Calculated properties

Crystal, Space group, Case, Theory, Remark, Result
LuNdO2, "R-3m, no. 166", lattice fixed to that of GdNdO2, DFT (PBEsol), -, magnetic moment per atom 1.0 μ_B/atom
AgMnSnSe4, "Imma, no. 74", -, r2SCAN meta-GGA, -, magnetic polarization J 0.27 T; spin polarization ratio at the Fermi level 80 %
TiSi2O6, "C2/c, no. 15", -, Boltzmann equation in r2SCAN, -, "fraction of the phonon thermal conductivity carried by interband tunneling at room temperature (r2SCAN BTE) 4.30 %; ratio of κL in the most conductive direction to that in the least conductive at room temperature (Boltzmann transport, r²SCAN) 1.61; lattice contribution to the thermal conductivity along the least conducting axis at room temperature, calculated by solving the BTE with the r²SCAN functional 8.74 W m-1 K-1; mean fractional phonon linewidth at room temperature from r²SCAN Boltzmann transport calculations 1.19 %; average lattice thermal conductivity at room temperature from the Boltzmann transport equation with r2SCAN 10.62 W m-1 K-1; r2SCAN orientationally averaged lattice thermal conductivity κ_lat for 20 nm grains at room temperature 4.73 W m-1 K-1"
HgGa4P4Se, "R3m, no. 160", holes, r2SCAN with spin–orbit coupling, "The undoped crystal's own electrons and holes change the coefficient by 10 μV/K or more up to 10¹⁸ per cm³ at 900 K, and the second set's often at heavier doping and lower temperature too. Those values hang on the gap, and on giving electrons and holes the same relaxation time. r2SCAN usually makes a gap too narrow. HSE06 gives these bands a gap of 1.53 eV", peak relaxation-time-normalized power factor at room temperature with S at least 100 μV K⁻¹ in absolute value 2.5 ×10¹⁰ W/(m K² s); peak relaxation-time-normalized power factor at 600 K with S at least 100 μV K⁻¹ in absolute value 9.5 ×10¹⁰ W/(m K² s)